DFT results

1. RbBiS2 [R-3m], V_S⁰, S-rich: r2SCAN+rVV10 defect formation energy 2.5 eV
2. BaPdAs [I41md]: r2SCAN+rVV10 colour CIELAB (L*) 68, colour CIELAB (a*) -3, colour CIELAB (b*) 10, colour CIELAB (C*) 11
3. BaMoO4 [P21/c]: r2SCAN+U share of the heat-carrying phonons' scattering that is by four-phonon collisions at 300 K by the Boltzmann equation in r2SCAN+U 24.4 %
4. Sn2PtS3Se3 [P3m1], +2.4% uniaxial strain along [0001]: rVV10 lowest optical phonon at the zone centre (negative if imaginary) 19.59 cm⁻¹
5. KNaAg2Se2 [P-3m1]: r²SCAN energy of formation -0.8 eV per atom
6. Co2NiSi3P6 [C2]: HSE06 volume 16 Å³ per atom
7. CuInSSe [I212121], -2.25% uniaxial strain along [001]: PBEsol lowest optical phonon at the zone centre (negative if imaginary) 60.06 cm⁻¹
8. Fe2Co5Zn [I4/mmm]: r²SCAN energy of formation -0.1 eV per atom
9. YbCu4Al8 [I4/mmm]: r²SCAN resistivity times mean free path along worst axis 19.7 ×10⁻¹⁶ Ω m²
10. Si3N4(10-10) (P63/m) deposited on KNbO3(010) (Amm2): r2SCAN+rVV10 work of separation 1.36 J/m², shortest distance across 1.64 Å, interface dipole 0.961 eV
11. Y2MoN3 [C2/c]: r²SCAN net moment 0.0 μB per atom
12. zavaritskite (BiOF) [P4/nmm], (100) facet, top layer BiOF, then BiOF, from the bulk band edges: r²SCAN surface ionization energy 5.7 eV
13. amorphous Ge48In13Se27Te12: r2SCAN+rVV10 (remark: a learned potential made the glass) density 5.33 g/cm³
14. NiZrTe2 [Cmce]: r2SCAN+rVV10 barrier to sliding 3.68 meV/Å², barrier to sliding, at the harder gap if there are two 3.68 meV/Å²
15. Fe3P [I-4]: r²SCAN volume 11 Å³ per atom
16. Tl2HgSiSe4 [I-42m]: r2SCAN+rVV10 and r2SCAN strongest infrared line 395 cm-1, strongest infrared line's intensity 619 km/mol, total infrared intensity 1857 km/mol, highest polar longitudinal frequency 415 cm-1